First-principles data

crystal	symmetry	system	method	remark	result
WC(10$\bar{1}$1) (P$\bar{6}$m2) on a Sb$_{2}$Te$_{2}$Se(0001) (R$\bar{3}$m) substrate	-	-	r²SCAN+rVV10	this method failed a lab check: work of separation	separation work 1.35 J m-2
Cs3SnPS7	P-1	-	r²SCAN+rVV10	-	average electron effective mass 2.00 m₀
CdSe(0001)/Ca interface	-	-	r²SCAN	-	γ$_{int}$ -4.30 J m-2
Eu$_{2}$Pt$_{3}$Si$_{5}$	Ibam, #72	-	r²SCAN	-	plasma frequency 2.39 eV; √⟨v_F²⟩ 3.11 ×10⁵ m/s; ρ·λ 29.5 ×10⁻¹⁶ Ω m²; minimum unscreened plasma frequency 2.06 eV; Drude plasma energy (maximum over directions) 2.72 eV; ρλ product along the best axis 24.8 ×10⁻¹⁶ Ω m²
Sr$_{2}$BiAuO$_{6}$	C2/m, #12	-	r²SCAN	-	B/G 3.07; longitudinal speed of sound 4.49 km s⁻¹; transverse speed of sound 2.14 km s⁻¹; average elastic wave velocity v$_{m}$ 2.41 km s⁻¹; Debye temperature T$_{D}$ 290 K; κ$_{L}$,min 0.80 W/(m K)
4H-zinc monosulfide	-	interstitial Zn (Zn$_{i}$)	HSE06	further charges may be stable	no-phonon line energy for hole trapping by the defect in charge state +1 2.32 eV; structural relaxation energy after a defect of charge +1 captures a hole 0.82 eV; peak emission energy E$_{em}$ for hole capture at charge +1 (if radiative) 1.50 eV; emission bandwidth at 300 K for hole capture by a center of charge +1 0.50 eV
Zn$_{2}$SeO$_{4}$	P2$_{1}$3, #198	temperature: 300	Boltzmann equation in PET-OMat, on a structure that the potential relaxed and DFT didn't	-	orientationally averaged κ$_{ph}$ at T = 300 K from the BTE with MLIP force constants 1.59 W/(m K); largest eigenvalue of the κ$_{l}$ tensor at 300 K (MLIP + BTE) 1.59 W/(m K); min. principal κ$_{L}$ (300 K, BTE, MLIP) 1.59 W/(m K); ratio of κ$_{L}$ along the most conductive direction to that along the least conductive at 300 K (Boltzmann transport, ML interatomic potential) 1.00; average lattice thermal conductivity without isotope scattering at 300 K from the Boltzmann transport equation with a machine-learned interatomic potential 1.60 W/(m K); average phonon broadening relative to mode frequency at 300 K from the BTE with a machine-learning force field 5.43 %
Ba$_{2}$ScMoO$_{6}$	I4/mmm, #139	-	r²SCAN+U	-	electron density-of-states effective mass 2.6 m₀; effective density of states in the conduction band at 300 K 1e+20 per cm³; energy distance to the next-lowest conduction band with the same spin orientation 0.03 eV; hole mass 5.7 m₀; density of states effective mass of holes 8.0 m₀; effective DOS N$_{v}$ (T = 300 K) 5.7e+20 per cm³
ScAuGa5	P4/mmm	-	r²SCAN	-	plasma frequency 5.97 eV; √⟨v_F²⟩ 8.74 ×10⁵ m/s; ρ·λ 12.8 ×10⁻¹⁶ Ω m²; minimum unscreened plasma frequency 4.48 eV; Drude plasma energy (maximum over directions) 6.59 eV; ρλ product along the best axis 10.7 ×10⁻¹⁶ Ω m²
KScSe$_{2}$	P3m1, #156	-	PBEsol	-	volume per atom 28 Å3/atom
Al$_{5}$GeP$_{4}$(11$\bar{2}$3) surface	R3m, #160	-	r²SCAN	-	surface energy γ 1.0 J m-2
TiCo$_{2}$Pt	P4/mmm, #123	-2.25% biaxial strain parallel to (001), zero out-of-plane strain	r²SCAN	doubtful; without LO-TO splitting	top zone-centre optical mode 281 cm^-1
W$_{2}$Co$_{8}$NiGa	P3m1, #156	-	TM	-	density of electronic states g(E) within roughly 0.4 eV on either side of the Fermi level 1.219 states/eV per atom; near-E$_{F}$ spin polarization -25.93 %; maximum local spin moment 1.670 Bohr magnetons
InB$_{5}$PSb$_{5}$	P3m1, #156	-	r²SCAN	-	density of electronic states g(E) within roughly 0.4 eV on either side of the Fermi level 0.199 states/eV per atom; elastic constant C$_{11}$ 165.7 GPa; elastic constant C$_{12}$ 44.74 GPa; elastic constant C$_{13}$ 12.38 GPa; elastic constant C$_{33}$ 67.31 GPa; elastic constant C$_{44}$ -0.48 GPa
Ga$_{3}$AlO$_{6}$	R$\bar{3}$, #148	-	r²SCAN	-	average on-site IFC (Ga) 295 N/m; average on-site IFC (Al) 299 N/m; average on-site IFC (O) 258 N/m
Co$_{5}$CuAg$_{6}$	Cmmm, #65	-	HISS	-	density of electronic states g(E) within roughly 0.4 eV on either side of the Fermi level 0.230 states/eV per atom; near-E$_{F}$ spin polarization -13.28 %; maximum local spin moment 2.385 Bohr magnetons
Tl$_{3}$Pr$_{2}$NdTe$_{6}$	C2/m, #12	-	r²SCAN+rVV10	-	d$_{NN}$(Nd–Te) 3.18 angstrom; d$_{NN}$(Pr–Te) 3.20 angstrom; d$_{NN}$(Tl–Te) 3.44 angstrom
TaNb3AsSb3	Pmm2	-	PET-OMat-S (machine-learned potential)	-	volume per atom 21 Å3/atom
Cs$_{3}$CuCl$_{5}$	I422, #97	-	r²SCAN+U+rVV10	-	μ_Cu 0.63 Bohr magnetons
Rb$_{5}$ErMo$_{4}$O$_{16}$	P2/c, #13	-	HSE06	4f levels left out	calculated energy gap 5.6 eV
Sr$_{7}$Zr(BO$_{3}$)$_{6}$	R$\bar{3}$, #148	Cr on the Zr site (Cr$_{Zr}$)	r²SCAN with HSE06 band edges	-	number of unpaired electrons (q = +2) 0.00; number of unpaired electrons (q = +1) 1; number of unpaired electrons (q = 0) 2; number of unpaired electrons (q = -1) 3; number of unpaired electrons (q = -2) 4
Bi$_{3}$NbO$_{7}$(010) surface	C222$_{1}$, #20	O (out of 4 O) termination above 2 Bi, 3 O (out of 4 O) and 2 O, from the bulk band edges	r²SCAN	-	surface IP 5.1 eV
thortveitite-type scandium digermanate	C2/m, #12	at p = 9 GPa	HSE06	-	a 6.474 angstrom; cell length b 8.486 angstrom; lattice constant c 4.841 angstrom; theoretical density 4.430 g/cm^3; avg. NN distance r$_{NN}$ 1.782 angstrom; minimum first-shell coordination distance d$_{min}$ of Sc 2.041 angstrom
calcium manganese oxide	Cmcm, #63	-	r²SCAN+U	-	c-axis hole effective mass 0.95 m₀; hole eff. mass (b direction) 1.1 m₀; hole mass along the a-axis 12 m₀